First-principles data

| Compound | Space group | Case | Theory | Remark | Result |
|---|---|---|---|---|---|
| BaGe2P2 | P42mc | electrons | r2SCAN with spin–orbit coupling | The undoped crystal's own electrons and holes change the coefficient by 10 μV/K or more up to 10¹⁸ per cm³ at 900 K, and the second set's often at heavier doping and lower temperature too. Those values hang on the gap, and on giving electrons and holes the same relaxation time. r2SCAN usually makes a gap too narrow. HSE06 gives these bands a gap of 1.25 eV | thermoelectric power at room temperature and a carrier density of 1e+18 cm⁻³ -482 μV/K; thermoelectric power at room temperature and a carrier density of 1e+19 cm⁻³ -289 μV/K; thermoelectric power at room temperature and a carrier density of 1e+20 cm⁻³ -129 μV/K; thermoelectric power at room temperature and a carrier density of 1e+21 cm⁻³ -26 μV/K |
| tetragonal STO | I4/mcm | migration of the P interstitial, q=+5 | HSE06 | - | ΔE_m for 3D migration 2.53 eV |
| SnCuY3S7 | P6_3 | - | r²SCAN | - | position of the strongest Raman peak 348 cm-1; Raman peak area percent (strongest line) 51; scattering efficiency of the strongest Raman line 3300 ×10⁻⁹ per cm per sr; Raman efficiency summed over all modes 6500 ×10⁻⁹ per cm per sr; average electronic permittivity ε_el 7.07 |
| Pd12ZrMg3 | P4/mmm | - | r²SCAN | - | V_zz(Zr) -0.61 ×10²¹ V/m²; EFG asymmetry parameter η at the Zr site 0.00; absolute value of the nuclear quadrupole coupling constant of zirconium 2.58 MHz; max. NQR freq. (Zr) 0.775 MHz |
| ZrAuZn4 | P6/mmm | - | r2SCAN+SOC | - | average volume per atom 15.9 Å³/atom |
| Sr6Mg7H26 | C2/m | - | r²SCAN | - | n(H 1s) per atom summed over filled states 1.7; occupied H 1s band center relative to the valence band maximum -2.21 eV |
| Ti12In3Sn | Pmmm | - | r²SCAN | - | net magnetic moment μ 0.87 μB per atom |
| YKGeS4 | P2_1 | - | HSE06 | - | average volume per atom 26.0 Å³/atom |
| Pb3ZrSr4O12 | P-1 | -0.8% (010) biaxial strain | r²SCAN | - | min. optical phonon freq. at Γ (imag. as negative) 76.27 cm-1; mean electronic dielectric constant ε_∞ 5.021; static refractive index n(0) averaged over directions 2.241 |
| Ti2Ni4Cu3 | P-3m1 | - | r²SCAN | - | elastic stiffness C11 293 GPa; elastic stiffness C12 163 GPa; elastic stiffness C13 112 GPa; elastic stiffness C33 319 GPa; elastic stiffness C44 43.3 GPa; elastic stiffness C14 53.5 GPa |
| Pd6CuAu2Zn3 | Cmmm | - | PBEsol | - | min. optical phonon freq. at Γ (imag. as negative) 75.03 cm-1 |
| UCs2S2F2 | C2/m | - | HSE06 | - | theoretical minimum vertical gap between the valence and conduction bands 3.13 eV |
| IrCo2Y2B6 | Cmmm | - | r²SCAN | - | colour parameter L* 79; a* (CIELAB colour) -2; colour coordinate b* 2; chroma C* 3 |
| NpPbLi2O6 | R3 | - | r²SCAN | - | average volume per atom 12.0 Å³/atom |
| NpTl2F6 | P4_2/mnm | - | r2SCAN+U | - | absolute value of the spin moment μ_S at the Np site (SOC included) 2.46 μ_B; total spin magnetic moment with spin-orbit coupling 2.87 μB per formula unit |
| VPb2O2F5 | P-1 | - | r²SCAN | - | maximum phonon frequency 952 cm-1; highest longitudinal-optic mode frequency at the Brillouin zone centre 952 cm-1; mean phonon frequency 264 cm-1; Debye temperature θ_D from the average phonon frequency 506 K; largest phonon DOS gap 258 cm-1; E_ZPE 49.1 meV/atom |
| In4AuCu3Zr4 | P-43m | - | r²SCAN | - | theoretical E_gap 0.00 eV |
| Pt2NiMo | Pmmn | - | r²SCAN | - | V_zz(Mo) -1.49 ×10²¹ V/m²; absolute value of the nuclear quadrupole coupling constant of molybdenum 0.794 MHz; max. NQR freq. (Mo) 0.229 MHz; V_zz(Ni) 1.24 ×10²¹ V/m²; EFG asymmetry parameter η at the Ni site 0.65 |
| CsPbCO3H | P-6m2 | - | PBEsol | - | CBM effective mass 0.17 mₑ |
| mazorite (barium orthophosphate) | - | temperature: 300 | HSE06 | - | lattice part of the thermal conductivity parallel to c at room temperature (Boltzmann transport theory, HSE06 hybrid DFT) 1.66 W/(m·K) |
| ZrAg3F7 | Cm | electrons in the conduction band | HSE06 with spin–orbit coupling | - | maximum power factor per unit relaxation time (PF/τ) at room temperature 3.5 ×10¹⁰ W/(m K² s); maximum power factor per unit relaxation time (PF/τ) at 600 K 9.6 ×10¹⁰ W/(m K² s); maximum power factor per unit relaxation time (PF/τ) at 900 K 17 ×10¹⁰ W/(m K² s) |
| CoFeP | P-62m | - | HSE06 | - | theoretical E_gap 0.00 eV |
| α-tellurium dioxide | P4_12_12 | T = 600 K | r²SCAN | - | κ_ph 1.9 W/(m·K); lattice thermal conductivity κ_pure of isotopically pure material 1.9 W/(m·K); phonon thermal conductivity for a grain size of 100 nm 1.7 W/(m·K); lattice thermal diffusivity 0.72 mm²/s; heat capacity at constant volume (C_v) 2.57 MJ/(m³ K); C_v-weighted anharmonic phonon linewidth as % of frequency 6.7 |
| CsNa3Tl2I6 | C2/m | - | r2SCAN+rVV10 | - | heat of formation -1.24 eV per atom |